Computed values

Q: What does PBEsol give for ScIn2AlN4 (R-3m)?
A: The frequency of the lowest Γ-point optical mode (negative values denote imaginary frequencies) is 92.88 1/cm, the average ε$_∞$ is 8.404 and the isotropically averaged refractive index n(λ → ∞) is 2.899.

Q: What does PBEsol give for HfCu$_3$S$_4$ (No. 121)?
A: The frequency of the lowest Γ-point optical mode (negative values denote imaginary frequencies) is 42.72 1/cm.

Q: What does rVV10 give for C$_{18}$H$_{10}$Cl$_2$O$_2$S$_2$ (No. 2) (-3.6% uniaxial strain along [100], other dimensions held)?
A: The frequency of the lowest Γ-point optical mode (negative values denote imaginary frequencies) is 62.94 1/cm.

Task: estimate the r²SCAN result for Cu2HgBrCl2I (P1) (+1.6% biaxial strain in the (001) plane).
Answer: frequency of the lowest Γ-point optical mode (negative values denote imaginary frequencies) 27.42 1/cm

Q: What does r²SCAN give for In$_4$BP$_5$ (No. 160)?
A: The frequency of the lowest Γ-point optical mode (negative values denote imaginary frequencies) is 40.48 1/cm.

Q: What does PBEsol give for Sr2ScNbO6 (Fm-3m)?
A: The frequency of the lowest Γ-point optical mode (negative values denote imaginary frequencies) is -158.7 1/cm, the average ε$_∞$ is 4.973, the isotropically averaged refractive index n(λ → ∞) is 2.230 and the birefringence (n$_e$ − n$_o$) is 0.000.

Task: estimate the PBEsol result for CsTlCu$_2$Br$_3$Cl (No. 1) (-1.2% biaxial strain in the (001) plane).
Answer: frequency of the lowest Γ-point optical mode (negative values denote imaginary frequencies) 18.02 1/cm, average ε$_∞$ 3.867 and isotropically averaged refractive index n(λ → ∞) 1.966

Task: estimate the PBEsol result for GaAl2As2P (Cm).
Answer: frequency of the lowest Γ-point optical mode (negative values denote imaginary frequencies) 84.07 1/cm, average ε$_∞$ 10.10, orientation-averaged phonon thermal conductivity at 300 K 28.44 W/(m K), κ$_l$,avg (300 K, no isotope scattering) 28.82 W/(m K) and isotropically averaged refractive index n(λ → ∞) 3.178

Q: What does SevenNet-0 (machine-learned potential) give for ordered SnSi$_{1.5}$Ge$_{0.5}$C$_2$ (No. 44)?
A: The frequency of the lowest Γ-point optical mode (negative values denote imaginary frequencies) is 72.64 1/cm.

Task: estimate the HSE06 result for Rb$_2$SnZn$_2$Te$_4$ (No. 12).
Answer: frequency of the lowest Γ-point optical mode (negative values denote imaginary frequencies) 39.78 1/cm

Q: What does PBEsol give for Ba$_3$Pb$_2$SnS$_6$ (No. 5)?
A: The frequency of the lowest Γ-point optical mode (negative values denote imaginary frequencies) is 29.84 1/cm, the average ε$_∞$ is 8.483 and the isotropically averaged refractive index n(λ → ∞) is 2.913.

Task: estimate the MACE-MPA-0 (machine-learned potential) result for SrLaZnNbO$_6$ (No. 1).
Answer: frequency of the lowest Γ-point optical mode (negative values denote imaginary frequencies) 40.71 1/cm

Q: What does rVV10 give for ZrSn$_2$S$_3$Se$_3$ (No. 156) (+1% biaxial strain in the (0001) plane)?
A: The frequency of the lowest Γ-point optical mode (negative values denote imaginary frequencies) is 20.31 1/cm.

Q: What does PET-MAD-S 1.6 (machine-learned potential) give for NaBiTe$_2$ (No. 160)?
A: The frequency of the lowest Γ-point optical mode (negative values denote imaginary frequencies) is 60.98 1/cm.

Q: What does HSE06 give for CaSn$_2$Te$_3$ (No. 164)?
A: The frequency of the lowest Γ-point optical mode (negative values denote imaginary frequencies) is 34.16 1/cm.

Q: What does r²SCAN give for ordered Sc$_{0.875}$In$_{0.125}$N (No. 65)?
A: The frequency of the lowest Γ-point optical mode (negative values denote imaginary frequencies) is 150.6 1/cm, the orientation-averaged phonon thermal conductivity at 300 K is 16.79 W/(m K) and the κ$_l$,avg (300 K, no isotope scattering) is 16.80 W/(m K).

Task: estimate the r²SCAN result for ordered Sc$_2$Se$_{1.5}$S$_{0.5}$Te (No. 5) (+2% biaxial strain in the (010) plane, other dimensions held).
Answer: frequency of the lowest Γ-point optical mode (negative values denote imaginary frequencies) 33.71 1/cm, average ε$_∞$ 9.013 and isotropically averaged refractive index n(λ → ∞) 3.002

Task: estimate the PBEsol result for GaAl$_2$P$_2$Sb (No. 119) (at 2 GPa).
Answer: frequency of the lowest Γ-point optical mode (negative values denote imaginary frequencies) 67.03 1/cm, orientation-averaged phonon thermal conductivity at 300 K 21.83 W/(m K), basal-plane (⊥ c) lattice thermal conductivity at T = 300 K 25.48 W/(m K) and κ$_l$,avg (300 K, no isotope scattering) 22.32 W/(m K)

Task: estimate the SevenNet-l3i5 (machine-learned potential) result for LaNiAl$_4$Ge$_2$ (No. 166).
Answer: frequency of the lowest Γ-point optical mode (negative values denote imaginary frequencies) 63.72 1/cm

Task: estimate the PET-OMat-S (machine-learned potential) result for PtNi$_2$Si$_3$ (No. 123).
Answer: frequency of the lowest Γ-point optical mode (negative values denote imaginary frequencies) -44.73 1/cm

Q: What does HSE06 give for Ga2AlAsSb2 (Imm2)?
A: The frequency of the lowest Γ-point optical mode (negative values denote imaginary frequencies) is 62.85 1/cm.

Task: estimate the r²SCAN result for α-tin monosulfide (+1.5% biaxial strain in the (001) plane).
Answer: frequency of the lowest Γ-point optical mode (negative values denote imaginary frequencies) 35.77 1/cm

Task: estimate the HSE06 result for hexagonal Ni$_3$In (remark: doubtful).
Answer: frequency of the lowest Γ-point optical mode (negative values denote imaginary frequencies) -150.7 1/cm

Q: What does HSE03 give for LaLi4In (Cmmm)?
A: The frequency of the lowest Γ-point optical mode (negative values denote imaginary frequencies) is 54.09 1/cm.

Task: estimate the PBEsol result for ordered Sr$_2$Sb$_{0.5}$As$_{0.5}$ (No. 123).
Answer: frequency of the lowest Γ-point optical mode (negative values denote imaginary frequencies) 56.49 1/cm, 300 K lattice-scattering resistivity in the basal plane 26.82 uOhm cm, c-axis electron-phonon resistivity at 300 K 26.40 uOhm cm, electron-phonon interaction constant lambda 0.182 and electron mean free path λ (300 K) 10.74 nm

Task: estimate the HSEsol result for Ti$_3$Sn (No. 221) (+1% uniaxial strain along [111], other dimensions held).
Answer: frequency of the lowest Γ-point optical mode (negative values denote imaginary frequencies) 127.4 1/cm

Q: What does r²SCAN give for MgNbCo$_2$ (No. 123)?
A: The frequency of the lowest Γ-point optical mode (negative values denote imaginary frequencies) is 167.5 1/cm.

Q: What does HSE06 give for epsilon-Ag$_3$Sn?
A: The frequency of the lowest Γ-point optical mode (negative values denote imaginary frequencies) is 63.26 1/cm.

Q: What does rVV10 give for ordered TlGaS$_{1.5}$Te$_{0.5}$ (No. 156) (at 1 GPa)?
A: The frequency of the lowest Γ-point optical mode (negative values denote imaginary frequencies) is 18.66 1/cm.

Q: What does PET-MAD-S 1.6 (machine-learned potential) give for ScInB2N4 (P4/mmm)?
A: The frequency of the lowest Γ-point optical mode (negative values denote imaginary frequencies) is -716.5 1/cm.

Task: estimate the r²SCAN result for Cs4Br3I (Cmmm) (on the lattice of Fr4Br3I).
Answer: frequency of the lowest Γ-point optical mode (negative values denote imaginary frequencies) 24.59 1/cm, average ε$_∞$ 2.410 and isotropically averaged refractive index n(λ → ∞) 1.552

Task: estimate the rev-vdW-DF2 result for TaSnSe$_2$ (No. 187) (-2.25% uniaxial strain along [1-100], other dimensions held).
Answer: frequency of the lowest Γ-point optical mode (negative values denote imaginary frequencies) 26.82 1/cm